We ran r²SCAN on Ti2Mo (C2/m) and found that its d<sub>NN</sub>(Ti–Mo) is 2.55 Å.

We ran r2SCAN+rVV10 with HSE06 band edges on Pm-3n V3Sb(111) on R-3m RbTmS2(0001) (remark: this method failed a lab check: a barrier's change between two metals on one substrate; 4f levels left out) and found that its electron Schottky barrier is 2.87 eV and its hole Schottky barrier is 0.31 eV.

We ran r²SCAN on TiNb<sub>12</sub>Al<sub>3</sub> (Pmmm, No. 47) and found that its absorption cross section per unit volume of a small sphere in water from 400 to 700 nm is 12 μm²/μm³ and its absorption cross section per unit volume of a small sphere in water from 700 to 1350 nm is 3.6 μm²/μm³.

When monolayer PbI<sub>2</sub> contacted by NbC(100) is calculated with r2SCAN+rVV10, the unrelaxed work of separation W<sub>sep</sub> is 0.351 J m-2, the equilibrium interlayer distance d<sub>eq</sub> is 3.353 Å, the contact work function is 3.657 eV and the vacuum level (VL) shift due to the added sheet is 0.002 eV.

We ran GGA-PBEsol on PbCdSe<sub>2</sub> (Pmc2<sub>1</sub>, No. 26) and found that its hole effective mass m<sub>h</sub>* harmonically averaged over directions is 0.553 m0.

When CoAl<sub>4</sub> (I4/mmm, No. 139) ([110]–[001] shear strain: +1.12%) is calculated with GGA-PBEsol, the electron-phonon resistivity at 300 K is 8.4 μΩ cm.

We ran r²SCAN on tetragonal double perovskite barium holmium tantalate (300 K) and found that its phononic part of the thermal conductivity is 2.4 W m⁻¹ K⁻¹, its lattice thermal conductivity κ<sub>l</sub> in the absence of isotopic disorder is 2.4 W m⁻¹ K⁻¹, its κ<sub>L</sub> at 100 nm grain size is 2.3 W m⁻¹ K⁻¹, its lattice contribution to the thermal diffusivity is 1.0 mm²/s, its heat capacity at constant volume (C<sub>v</sub>) is 2.31 MJ/(m³ K) and its mode-heat-capacity-weighted average anharmonic linewidth as a percentage of frequency is 4.7.

When Im-3m Li(110) on Imma Zn2SnO4(010) [spinel (110)] is calculated with r2SCAN+rVV10 with HSE06 band edges (remark: this method failed a lab check: a barrier's change between two metals on one substrate), the electron Schottky barrier is -0.20 eV and the hole Schottky barrier is 3.02 eV.

When B2 MnPd (Pm-3m) (+2% biaxial strain in the (110) plane) is calculated with r2SCAN+rVV10 (remark: not the ground state; doubtful), the mean carrier speed at the Fermi energy is 5.600 10⁵ m/s.

When Sc<sub>4</sub>AgAu<sub>5</sub> (P4/mmm, No. 123) is calculated with r²SCAN, the ρλ product along the least favorable axis is 12.6 ×10⁻¹⁶ Ω m².

When Ag<sub>4</sub>I<sub>3</sub>Br (I-42m, No. 121) is calculated with GGA-PBEsol (remark: doubtful), the mean high-frequency relative permittivity is 5.422 and the n<sub>∞</sub> (orientational average) is 2.329.

When Fm-3m Al(110) on Pn-3m SiC2N4(110) is calculated with r2SCAN+rVV10 (remark: this method failed a lab check: work of separation), the interface separation energy is 0.174 J m-2.

When the (100) facet of CdZn<sub>7</sub>Se<sub>8</sub> (F-43m, No. 216) (terminated by half a layer of Zn, with 4 Se beneath, from the bulk band edges) is calculated with r²SCAN, the surface ionization potential is 5.61 eV.

When SrZnAsH (P4/nmm, No. 129) is calculated with r²SCAN, the E<sub>hull</sub> is 64 meV per atom, the cohesive energy is 2.90 eV per atom and the D<sub>calc</sub> is 5.03 g cm⁻³.

When C14H12O4S8 (P-1) is calculated with r2SCAN+rVV10, the mean atoms-in-molecules (AIM) basin volume for C is 8.3 Å3, the mean atoms-in-molecules (AIM) basin volume for H is 6.4 Å3, the mean atoms-in-molecules (AIM) basin volume for O is 13.8 Å3 and the mean atoms-in-molecules (AIM) basin volume for S is 25.0 Å3.

We ran r²SCAN on YScZr<sub>2</sub>N<sub>4</sub> (Imma, No. 74) and found that its principal EFG component V<sub>zz</sub> at the Y site is 1.57 ×10²¹ V/m², its η<sub>Q</sub>(Y) is 0.30, its principal EFG component V<sub>zz</sub> at the Sc site is -0.34 ×10²¹ V/m², its η<sub>Q</sub>(Sc) is 0.75, its magnitude of the Sc quadrupole coupling constant is 1.82 MHz and its highest NQR transition frequency for Sc is 0.366 MHz.

When Bi<sub>5</sub>In<sub>2</sub>O<sub>12</sub> (C2/m, No. 12) is calculated with r²SCAN, the root-mean-square Fermi speed ⟨v_F²⟩^(1/2) is 1.77 10⁵ m/s, the plasma frequency along the a axis is 0.91 eV, the intraband plasma frequency for b-axis polarisation is 2.14 eV and the plasma frequency along the c axis is 0.47 eV.

We ran r²SCAN on TaW<sub>3</sub>Mo<sub>4</sub> (Immm, No. 71) and found that its Fermi-level density of states g(E<sub>F</sub>) in the presence of SOC is 0.42 per eV per atom.

We ran r2SCAN+rVV10 on CoBi2 (C2/m) and found that its mean atoms-in-molecules (AIM) basin volume for Co is 13.5 Å3 and its mean atoms-in-molecules (AIM) basin volume for Bi is 28.9 Å3.

We ran HSE on AgSnON (Pmc2<sub>1</sub>, No. 26) and found that its lattice thermal conductivity along the a axis at 300 K from the Boltzmann transport equation with HSE06 is 8.69 W m⁻¹ K⁻¹, its lattice thermal conductivity along the b axis at 300 K from the Boltzmann transport equation with HSE06 is 4.88 W m⁻¹ K⁻¹, its HSE06 lattice thermal conductivity κ<sub>lat</sub> in the c direction at 300 K from the phonon Boltzmann equation is 8.15 W m⁻¹ K⁻¹, its Λ at κ<sub>cum</sub>/κ<sub>L</sub> = 0.5 (HSE06 phonon BTE, 300 K) is 26.4 nm, its average isotopically pure lattice thermal conductivity at 300 K (BTE, HSE06) is 7.34 W m⁻¹ K⁻¹ and its four-phonon scattering fraction for heat-carrying phonons at 300 K (BTE, HSE06) is 23.4 %.

We ran r²SCAN on LaMoN3 (P4mm) and found that its N 2p orbital occupancy per atom is 3.9 and its occupied N 2p band center relative to the Fermi level is -2.98 eV.

When Pd4PtAu3 (I4/mmm) is calculated with r²SCAN, the K<sub>0</sub> is 181 GPa.

When KTiBr4 (P-1) is calculated with HSE, the calculated min. direct gap is 2.94 eV.

When copper ditelluride (Imm2, No. 44) is calculated with GGA-PBEsol, the ΔH<sub>f</sub> is 0.12 eV per atom.

We ran RS-DDH on BaLa2HfO6 (R3) (on the lattice of SrLa2HfO6) and found that its calculated minimum direct band gap is 6.607 eV.

When orthorhombic lithium gallium sulfide is calculated with perturbation theory (r2SCAN), the ion-clamped dielectric constant passed to AMSET is 4.5.

We ran r2SCAN+U on CaV<sub>2</sub>O<sub>4</sub> (C222<sub>1</sub>, No. 20) and found that its C44 is 110 GPa, its C55 is 91.2 GPa and its C66 is 139 GPa.

We ran r2SCAN+U on Ra4CeMn3O12 (R-3m) and found that its ΔH<sub>f</sub> is -2.74 eV per atom.

We ran r2SCAN and HSE06 on Gd<sub>3</sub>MnGaS<sub>7</sub> (P6<sub>3</sub>, No. 173) and found that its C11 is 111 GPa, its C12 is 34.0 GPa, its C13 is 44.4 GPa, its C33 is 92.9 GPa and its C44 is 41.1 GPa.

When the (001) facet of MoSi<sub>2</sub>O<sub>6</sub> (C2/c, No. 15) (film 7.3 angstroms in thickness) is calculated with vdW-DF-cx, the surface ionization potential is 6.09 eV.

We ran r²SCAN on WMnPt<sub>2</sub> (P4/mmm, No. 123) and found that its Fermi-level density of states g(E<sub>F</sub>) in the presence of SOC is 0.60 per eV per atom and its cohesive energy E<sub>c</sub> including the spin-orbit interaction is 5.72 eV per atom.

We ran r2SCAN+rVV10 on AgClF2 (P-1) and found that its mean atoms-in-molecules (AIM) basin volume for Ag is 16.8 Å3, its mean atoms-in-molecules (AIM) basin volume for Cl is 27.3 Å3 and its mean atoms-in-molecules (AIM) basin volume for F is 13.9 Å3.